Simulation summary

r²SCAN predicts that Co7Ge3 (C2/m, #12) has a mean Bader effective charge QB of Co of -0.01 e and a mean Bader effective charge QB of Ge of 0.02 e.
MS0 predicts that Ni2PtCoN (P4/mmm, #123) (remark: not the ground state; doubtful: it includes the strain energy of another functional's geometry) has an E_form of 0.00 eV per atom.
r²SCAN+rVV10 with HSE06 band edges predicts that zinc replacing indium in InMgCuTe3 (Cm, #8) (in the growth that favours it most) has a midgap formation energy of 0.00 eV.
HSE gives RbPbCo2Br8 (R-3) a largest sphere-integrated Co moment magnitude of 2.60 μ_B, a largest sphere-integrated Pb moment magnitude of 0.12 μ_B and a largest sphere-integrated Br moment magnitude of 0.11 μ_B.
r²SCAN + SOC gives electrons in LiAlSi (F-43m) (remark: The undoped crystal's own electrons and holes change the coefficient by 10 μV/K or more up to 10¹⁹ per cm³ at 600 K and up to 10²⁰ at 900 K, and the second set's often at heavier doping and lower temperature too. Those values, of which some even have their sign reversed, hang on the gap, and on giving electrons and holes the same relaxation time. r2SCAN usually makes a gap too narrow. HSE06 gives these bands a gap of 0.47 eV) a thermoelectric power at 600 K and a carrier density of 1e+18 cm⁻³ of -27 μV/K, a thermoelectric power at 600 K and a carrier density of 1e+19 cm⁻³ of -267 μV/K, a thermoelectric power at 600 K and a carrier density of 1e+20 cm⁻³ of -151 μV/K and a thermoelectric power at 600 K and a carrier density of 1e+21 cm⁻³ of -54 μV/K.
r²SCAN+U and HSE06 predicts that BaNiF5 (P212121) has an electronic contribution to the dielectric constant of 2.67, an ε_ion of 5.22, a real part of the refractive index of 1.63, a birefringence of 0.035, a reflectance R (hν < Eg) of 0.058 and an electronic dipole polarizability of 8.08 Å³ per formula unit.
r²SCAN predicts that Mg3Ca (Fm-3m, #225) has a density of electronic states at εF of 0.46 per eV per atom.
MACE-MPA-0 (machine-learned potential) gives Pb2SnTeO4Br2 (Amm2, #38) a polycrystalline shear modulus in the Voigt-Reuss-Hill approximation of 19.62 GPa, a VRH Young's modulus of 51.57 GPa, a frequency of the highest optical mode at Γ in the computed cell of 528.7 cm-1, a Poisson's ratio (Voigt–Reuss–Hill average) of 0.314, a longitudinal acoustic velocity (polycrystalline average) of 3.219 km/s and an aggregate shear-wave velocity VS of 1.677 km/s.
r²SCAN+U gives Cr2MnF8 (I-42m, #121) (at 300 K) a frequency at 50% cumulative lattice thermal conductivity for 100 nm grains of 95 cm-1 and a frequency at 90% cumulative lattice thermal conductivity for 100 nm grains of 246 cm-1.
r²SCAN+rVV10 predicts that Bi3TiBa3 (Cmce, #64) has an average Bader volume per Ba atom of 32.4 Å3, an average Bader volume per Ti atom of 14.9 Å3 and an average Bader volume per Bi atom of 57.7 Å3.
GGA-PBEsol predicts that a HgCd4O5(0 0 1) slab (I4/m, #87) (7.1 Å film) (remark: doubtful: the average over energy may be far from the value at the Fermi level itself, and can even change the other way) has a density of states N(E) averaged over approximately EF ± 0.2 eV of 0.262 states/eV per atom.
r²SCAN0+SOC predicts that Zn2HgMgSe4 (R3m, #160) (on the lattice of MgHgZn2S4) has a theoretical lowest direct bandgap of 2.481 eV.
r²SCAN predicts that GaCoFe4 (P4/mmm, #123) has a Fe 3d partial density of states at the Fermi level per eV per Fe atom of 0.55, a Co 3d partial density of states at the Fermi level per eV per Co atom of 0.37, a Ga 4s partial density of states at the Fermi level per eV per Ga atom of 0.039 and a Ga 4p partial density of states at the Fermi level per eV per Ga atom of 0.19.
r²SCAN + SOC gives WNa5O4N (Cmc2_1, #36) a spin-splitting energy ΔE (VB) of 0.00 meV and a CB spin splitting of 0.00 meV.
r²SCAN+rVV10 gives a CdCaS2(10-14) slab (R-3m, #166) a surface energy per unit area of 0.57 J/m².
r²SCAN gives Ga4Ru5Ge (P4/mmm, #123) a density of electronic states at εF of 0.77 per eV per atom.
r²SCAN+rVV10 gives SiH4Se (Amm2, #38) a valence-band separation Ev1 − Ev2 of 1.35 eV.
r²SCAN gives zinc selenite (ZnSeO3) (P2_1/c, #14) an E_hull of 17 meV atom⁻¹, a cohesive energy of 3.68 eV per atom and a density of 4.48 g/cm³. When ZnSeO3 (orthorhombic) is measured, the density is 4.75 g/cm³ (calculated from X-ray cell).
r²SCAN predicts that C on O's site next to a vacancy of O in monoclinic HfO2 (P21/c) (remark: C_O–v_O(+8) may not be converged) has a metastable transition level ε(+7/+8) measured from the VBM of 1.15 eV.
r²SCAN + SOC predicts that holes in C16H16N2O10Zn (P1) (remark: The holes are so heavy that they may hop rather than move in bands, which the calculation assumes) has a largest ratio of power factor to scattering time at 300 K of 2.8 ×10¹⁰ W/(m K² s), a largest ratio of power factor to scattering time at 600 K of 2.8 ×10¹⁰ W/(m K² s) and a largest ratio of power factor to scattering time at 900 K of 2.7 ×10¹⁰ W/(m K² s).
r²SCAN gives U3CdCs4O12 (Im-3m, #229) a CBM effective mass of 43.00 m₀.
r²SCAN predicts that ZnPtPd3 (C2/c, #15) has a mean atomic volume of 14.7 Å³ per atom.
B3LYP predicts that Bi6TeO12 (R-3, #148) has a theoretical width of the largest electronic gap close to EF of 4.192 eV and a theoretical HOMO-LUMO energy gap ΔEHL of 4.192 eV.
r²SCAN gives Ta4Sb (I4/m, #87) a L* of 78, an a* of -1, a colour coordinate b* of -4 and a C*ab of 4.